Computed values

Task: estimate the HSE06 result for Au2 Ba1 O4 [I41/a].
Answer: calculated energy band gap 3.10 eV

Task: estimate the r2SCANh result for Al16 Cd1 N16 O16 Zn15 [Cm].
Answer: volume 11.1 Å³/atom

Task: estimate the r2SCAN result for Fe3Ni3Al2 [Pmmm].
Answer: number of 3d electrons per iron atom in filled states 6.7, iron 3d band centre (filled states only, Fermi level at zero) -3.00 eV, number of 3d electrons per nickel atom in filled states 8.9, nickel 3d band centre (filled states only, Fermi level at zero) -2.57 eV, number of 3p electrons per aluminum atom in filled states 2.6 and aluminum 3p band centre (filled states only, Fermi level at zero) -4.28 eV

Task: estimate the r2SCAN result for Ir2 La1 P1 [Cmcm].
Answer: absorption cross section per unit volume of a small sphere in water from 400 to 700 nm 11 μm²/μm³ and absorption cross section per unit volume of a small sphere in water from 700 to 1350 nm 3.9 μm²/μm³

Q: What does r2SCAN+rVV10 give for the monoclinic As2Te3(100)/monoclinic Bi2In4S9(101) interface?
A: The interface separation energy is 0.39 J/m2, the shortest film–substrate distance is 3.35 Å and the dipole-induced potential shift at the interface is 0.06 eV.

Q: What does r2SCAN+rVV10 give for Au1 In4 S3 [Pmmn]?
A: The number of 5d electrons per gold atom in filled states is 9.6, the gold 5d band centre (filled states only, Fermi level at zero) is -4.95 eV, the number of 5s electrons per indium atom in filled states is 1.3, the indium 5s band centre (filled states only, Fermi level at zero) is -5.35 eV, the number of 5p electrons per indium atom in filled states is 1.6 and the number of 3p electrons per sulfur atom in filled states is 4.6.

Task: estimate the r2SCAN + spin-orbit coupling result for holes in the valence band of As1 La1 Pd1 [P63/mmc] (remark: The undoped crystal's own electrons and holes change the coefficient by 10 μV/K or more up to 10²⁰ per cm³ at 300 K, up to 10²⁰ at 600 K and up to 10²⁰ at 900 K, and the second set's often at heavier doping and lower temperature too. Those values, of which some even have their sign reversed, hang on the overlap, and on giving electrons and holes the same relaxation time. r2SCAN can close a real gap. HSE06 gives these bands no gap).
Answer: max. power factor/τ (T = 300 K) 2.3 ×10¹⁰ W/(m K² s), max. power factor/τ (T = 600 K) 6.9 ×10¹⁰ W/(m K² s) and max. power factor/τ (T = 900 K) 12 ×10¹⁰ W/(m K² s)

Q: What does r2SCAN+U give for Ag2 F8 Fe1 Rb1 [P-1]?
A: The antiferromagnetic-to-paramagnetic transition temperature is 177 K, the magnetic transition temperature from mean-field theory (MFT) is 384 K, the Curie–Weiss temperature is -184 K, the magnon energy bandwidth is 131 meV, the maximum spin wave speed c_max is 6.1 km s⁻¹ and the slowest spin-wave velocity vsw is 1.3 km s⁻¹.